{"formula": "rhodium (Rh)", "sg": "Fm-3m", "xc": "PBEsol+DMFT", "electronic heat capacity coefficient [mJ/(mol K²)]": 3.777, "measured": "Sommerfeld coefficient 4.9 mJ/(mol K²) (from 1.2 to 2.0 K data)"}